With LDA, we obtain for BaCoGa6 [P4/mmm] a mean density of states in a window of roughly ±0.2 eV centred on EF of 0.451 states/eV per atom.

Calculations on TiCu3 [Pm-3m] with r2SCAN+rVV10 yield a mean density of states in a window of roughly ±0.2 eV centred on EF of 1.178 states/eV per atom, a mean magnitude of the group velocity on the Fermi surface of 2.717 10⁵ m/s, a spin polarization near the Fermi level of 40.63 % and a maximum local spin moment of 1.022 μ_B.

Calculations on Au3InSb2 [I4/mmm] with rev-vdW-DF2 yield a mean density of states in a window of roughly ±0.2 eV centred on EF of 0.446 states/eV per atom.

Calculations on W2Nb2CN3 [Amm2] with r²SCAN yield a mean density of states in a window of roughly ±0.2 eV centred on EF of 0.263 states/eV per atom.

Calculations on TiIrRhAl [I-4m2] (in the TiIrRhGa lattice) with GGA-PBEsol yield a mean density of states in a window of roughly ±0.2 eV centred on EF of 0.262 states/eV per atom and a mean magnitude of the group velocity on the Fermi surface of 6.637 10⁵ m/s.

Calculations on Ti2Ta2C3 [C2/m] (in the Cr2Ta2C3 lattice) with GGA-PBEsol yield a mean density of states in a window of roughly ±0.2 eV centred on EF of 0.194 states/eV per atom.

With GGA-PBEsol, we obtain for A15 Ti3Ir (uniaxial [110] strain of +2.25%) (remark: doubtful: the cells may differ in a second way, such as a distortion that only some of them made, so their differences needn't come from the stated change) a mean density of states in a window of roughly ±0.2 eV centred on EF of 1.244 states/eV per atom.

Calculations on Sr3MgO [Pm-3m] with HISS yield a mean density of states in a window of roughly ±0.2 eV centred on EF of 0.525 states/eV per atom.

With r²SCAN, we obtain for YLuNi2In4 [Amm2] (remark: doubtful) a mean density of states in a window of roughly ±0.2 eV centred on EF of 0.415 states/eV per atom.

With GGA-PBEsol, we obtain for La2VNiO6 [R-3] (biaxial ε∥ = +1%, (0001) plane) (remark: not the ground state) a mean density of states in a window of roughly ±0.2 eV centred on EF of 0.544 states/eV per atom, a spin polarization near the Fermi level of 34.85 %, a maximum local spin moment of 1.349 μ_B, an energy relative to the unstrained structure of 1.924 meV per atom and an average in-plane stress (σxx + σyy)/2 (tensile > 0) of 2.978 GPa.

Calculations on Sr5Au4Ge(101) [P4/mmm] (11.0 Å thick) with HSE (remark: doubtful) yield a mean density of states in a window of roughly ±0.2 eV centred on EF of 0.522 states/eV per atom.

Calculations on FeSb2 [Pnnm] with OFR2 yield a mean density of states in a window of roughly ±0.2 eV centred on EF of 0.264 states/eV per atom.

With BEEF-vdW, we obtain for Ti2YS [R3m] a mean density of states in a window of roughly ±0.2 eV centred on EF of 1.284 states/eV per atom and a mean magnitude of the group velocity on the Fermi surface of 1.683 10⁵ m/s.

With optB86b-vdW, we obtain for TaSnS2Se2 [P-3m1] a mean density of states in a window of roughly ±0.2 eV centred on EF of 0.401 states/eV per atom.

Calculations on NbCu5 [F-43m] (at 6 gigapascals) with WC yield a mean density of states in a window of roughly ±0.2 eV centred on EF of 0.471 states/eV per atom.

With r²SCAN, we obtain for TiMo [Fd-3m] a mean density of states in a window of roughly ±0.2 eV centred on EF of 1.507 states/eV per atom, a Hill shear modulus of 48.11 GPa, a VRH Young's modulus of 132.8 GPa, an elastic tensor component C11 of 262.7 GPa, an elastic tensor component C12 of 145.4 GPa and an elastic tensor component C44 of 42.14 GPa.

With r2SCAN+rVV10, we obtain for Sn2TiTe6 [C2/m] a mean density of states in a window of roughly ±0.2 eV centred on EF of 0.430 states/eV per atom, a Hill shear modulus of 12.43 GPa, a VRH Young's modulus of 32.48 GPa and a Poisson's ratio (Voigt–Reuss–Hill average) of 0.306.

With r²SCAN, we obtain for MnFe2PdCo2 [P4mm] a mean density of states in a window of roughly ±0.2 eV centred on EF of 0.481 states/eV per atom, a spin polarization near the Fermi level of -45.58 %, a Hill shear modulus of 84.32 GPa, a VRH Young's modulus of 217.5 GPa, an elastic tensor component C11 of 243.9 GPa and an elastic tensor component C12 of 131.4 GPa.

With GGA-PBEsol, we obtain for InGa4N3Sb2 [R3m] a mean density of states in a window of roughly ±0.2 eV centred on EF of 0.274 states/eV per atom.

Calculations on Cu2Ga2Sn [P-3m1] with GGA-PBEsol yield a mean density of states in a window of roughly ±0.2 eV centred on EF of 0.335 states/eV per atom.

With GGA-PBEsol, we obtain for Hf2TaCN2 [I4mm] (in the Hf2ZrCN2 lattice) a mean density of states in a window of roughly ±0.2 eV centred on EF of 0.278 states/eV per atom, a direction-averaged Drude plasma frequency of 6.650 eV, a ħω_p,ab of 7.747 eV, an ωp ∥ c of 3.555 eV, a direction-averaged ρλ of 9.516 10⁻¹⁶ Ω m² and a basal-plane ρλ of 7.270 10⁻¹⁶ Ω m².

With GGA-PBEsol, we obtain for InB4Sb5 [Imm2] a mean density of states in a window of roughly ±0.2 eV centred on EF of 0.140 states/eV per atom.

With r²SCAN, we obtain for Ag3In4Sn [P4mm] (in the Ni3In4Sn lattice) (remark: doubtful) a mean density of states in a window of roughly ±0.2 eV centred on EF of 0.305 states/eV per atom.

Calculations on InSn3Bi(100) [P2_1/m] (7.7 Å thick) with mBEEF (remark: doubtful) yield a mean density of states in a window of roughly ±0.2 eV centred on EF of 0.483 states/eV per atom.

Calculations on Sr4Ga3Si [Pmm2] with GGA-PBEsol yield a mean density of states in a window of roughly ±0.2 eV centred on EF of 0.754 states/eV per atom.

Calculations on FeAu5 [Cmmm] (on the lattice of PdAu5) with r²SCAN yield a mean density of states in a window of roughly ±0.2 eV centred on EF of 0.441 states/eV per atom, a spin polarization near the Fermi level of -41.50 % and a maximum local spin moment of 3.430 μ_B.

With LDA, we obtain for SrLuSb [I4/mmm] a mean density of states in a window of roughly ±0.2 eV centred on EF of 1.095 states/eV per atom.

Calculations on Ta2Sn [P63/mmc] (on the lattice of Ta2Al) with HSEsol+SOC yield a mean density of states in a window of roughly ±0.2 eV centred on EF of 0.528 states/eV per atom.

With GGA-PBEsol, we obtain for NiCuSn4 [P4/mmm] (+2.4% shear, axes [110] and [001]) a mean density of states in a window of roughly ±0.2 eV centred on EF of 0.367 states/eV per atom, an energy relative to the unstrained structure of 0.892 meV per atom and a shearing stress of 0.569 GPa.

With r2SCAN+SOC, we obtain for YPo [Fm-3m] a mean density of states in a window of roughly ±0.2 eV centred on EF of 0.656 states/eV per atom and a mean magnitude of the group velocity on the Fermi surface of 7.040 10⁵ m/s.

With LDA, we obtain for Ni3PdInBi [P-6m2] a mean density of states in a window of roughly ±0.2 eV centred on EF of 0.704 states/eV per atom.

With LAK, we obtain for Ti3Ga [I4/mmm] a mean density of states in a window of roughly ±0.2 eV centred on EF of 0.792 states/eV per atom and a mean magnitude of the group velocity on the Fermi surface of 2.834 10⁵ m/s.